At the r2SCAN level, Sr3Os2Tc2O12 [C2, No. 5] shows a unit cell volume of 476.5 Å³ and a number of atoms in the cell of 38.